1. pyrochlore thulium stannate: HSE06 hybrid DFT (remark: 4f levels left out) calculated minimum direct energy gap 4.50 eV
2. monoclinic MgV2Br6 (No. 12): HSE06 hybrid DFT calculated minimum direct energy gap 4.11 eV
3. hexagonal LaMg3As3 (No. 194): HSE06 hybrid DFT calculated minimum direct energy gap 1.85 eV, calculated fundamental gap including spin–orbit effects 1.21 eV
4. elpasolite Cs2KEuF6: HSE06 hybrid DFT calculated minimum direct energy gap 5.33 eV
5. pretulite (scandium phosphate): HSEsol calculated minimum direct energy gap 7.12 eV
6. cubic RhPTe (No. 198): HSE06 hybrid DFT calculated minimum direct energy gap 1.68 eV, calculated fundamental gap including spin–orbit effects 1.16 eV, calculated spin-orbit-corrected direct band-gap energy 1.58 eV
7. triclinic C8H10Br3NO8Pb (No. 2): HSE06 hybrid DFT calculated minimum direct energy gap 3.88 eV, calculated fundamental gap including spin–orbit effects 3.80 eV, calculated spin-orbit-corrected direct band-gap energy 3.81 eV
8. tetragonal Hf2ZrGeO8 (No. 121): r2SCAN meta-GGA calculated minimum direct energy gap 4.88 eV, calculated fundamental gap including spin–orbit effects 4.81 eV
9. orthorhombic Zn4O2NF (No. 63): HSE06 hybrid DFT calculated minimum direct energy gap 2.28 eV
10. orthorhombic Sr2Sn (No. 62): HSE06 hybrid DFT calculated minimum direct energy gap 0.59 eV
11. AgReCl6 (C2/m): HSE06 hybrid DFT calculated minimum direct energy gap 1.07 eV
12. tetragonal Ra2SnO4 (No. 139): HSE06 hybrid DFT calculated minimum direct energy gap 4.22 eV, calculated fundamental gap including spin–orbit effects 3.79 eV